First-principles data

| crystal | symmetry | theory | result |
|---|---|---|---|
| BiSb$_{3}$Se$_{2}$Te$_{4}$ | R3m, no. 160 | MACE-MPA-0+D3(BJ) (machine-learned potential) | unit-cell volume (hexagonal axes, 30 atoms) 908.0 Å³ |
| PdPt$_{2}$Sn | P4/mmm, no. 123 | r2SCAN meta-GGA | unit-cell volume 64.73 Å³; number of atoms in the cell 4 |
| Mn$_{2}$O$_{6}$Ti | P4$_{2}$/mnm, no. 136 | r2SCAN+U | unit-cell volume (Z = 2) 173.9 Å³ |
| Cu$_{3}$NiPt$_{4}$ | P4/mmm, no. 123 | DFT-LDA | unit-cell volume 102.6 Å³; number of atoms in the cell 8 |
| CTe$_{2}$ | Pa-3, no. 205 | DFT-LDA | unit-cell volume 367.5 Å³; number of formula units Z 4 |
| O$_{6}$SnSr$_{2}$Zr | P4/mmm, no. 123 | r2SCAN meta-GGA | unit-cell volume 138.8 Å³; number of formula units Z 1 |
| FrAgCl3 | Pm-3m | r2SCAN+rVV10 | unit-cell volume (Z = 1) 135.2 Å³ |
| BeCN$_{2}$ | Pc, no. 7 | r2SCAN meta-GGA | unit-cell volume (Z = 2) 74.16 Å³; volume per atom 9.270 Å³ |